Computed values

* TaNSe (space group #166): r2SCAN+rVV10 shear modulus 34.5 GPa, Young's modulus 88.0 GPa, Poisson ratio 0.27, density 9.18 g/cm³, hydrostatic bulk modulus 46.4 GPa, universal anisotropy index 5.3
* BaZnP2O7 (space group #2): GGA-PBE (remark: of the electrons alone, at long wavelengths) refractive index 1.71, birefringence 0.0665
* Rb2CoBeH6 (space group #164): HSE sizes of the largest moments within atomic spheres (Co) 0.85 μB
* Mg3Ca/a-HfO2 interface: r2SCAN with HSE06 band edges (remark: a learned potential made the glass; doubtful) hole barrier 4.601 eV
* CaZrO3 (space group #63): r²SCAN nearest neighbours (Zr–O) 2.09 Å, nearest neighbours (Ca–O) 2.29 Å
* BaCa2Ag3 (space group #123): r²SCAN colour CIELAB (L*) 76, colour CIELAB (a*) 0.00, colour CIELAB (b*) -7, colour CIELAB (C*) 7
* Mg7PtGe2 (space group #156): r²SCAN mean interband ε2 from 800 to 2500 nm 17
* C28H18N6O10Zn2 (space group #2): r2SCAN+rVV10 elastic constant (C44) 13.3 GPa, elastic constant (C55) 4.3 GPa, elastic constant (C66) 12.2 GPa, elastic constant (C14) 2.5 GPa, elastic constant (C15) -2.3 GPa, elastic constant (C16) -3.0 GPa
* Ba4RuAu (space group #12): HSE lowest optical phonon at the zone centre (negative if imaginary) -71.53 cm⁻¹
* CuC2O2N2H10Cl2 (space group P-1): r2SCAN+rVV10 mean spins with what they induce (Cu) 1 μB
* LiLa(CO3)2 (space group C2/c): r²SCAN highest phonon frequency 1637 cm-1, highest longitudinal phonon frequency at gamma 1637 cm-1, mean phonon frequency 563 cm-1, Debye temperature of the mean phonon frequency 1079 K, widest phonon gap 262 cm-1, zero point energy 104.6 meV/atom
* BaSrCuGeSi2 (space group Fmmm): r²SCAN plasma energy 1.6 eV, root mean square Fermi speed 0.42 ×10⁶ m/s, coupling weighted logarithmic mean phonon energy 18 meV, coupling weighted root mean square phonon energy 22 meV, lambda times mean square phonon energy 77 meV², phonon energy below which half of lambda lies 22 meV